Simulation summary

## SrTiIrAl (F-43m)
LDA results
cell volume (Z = 4): 275.3 Å³
volume per atom: 17.21 Å³

## La2Be2TiO7 (P-421m)
HSE06 results
volume of the unit cell: 296.4 Å³
number of atoms in the cell: 24

## InTaO4 (C2/m)
MACE-MPA-0 (machine-learned potential) results
unit-cell volume: 708.5 Å³
number of atoms in the cell: 48
volume per atom: 14.76 Å³

## Fr2LuAgI3Br3 (Fmm2)
PET-MAD-S 1.6 (machine-learned potential) results
unit cell volume: 1581 Å³
number of formula units Z: 4
volume per atom: 39.52 Å³

## Rb2CdSn (Cmcm)
PET-OMAD-S (machine-learned potential) results
unit-cell volume: 642.7 Å³
number of formula units Z: 4
volume per atom: 40.17 Å³

## InWN3 (I-42d)
r2SCAN results
unit cell volume: 668.0 Å³
number of atoms in the cell: 40

## Rb3PaNp2Se6 (C2/m)
r²SCAN+rVV10 results
cell volume V: 758.2 Å³
number of formula units Z: 2

## CaLa (P-6m2)
r2SCAN results
unit cell volume: 79.44 Å³
number of formula units Z: 1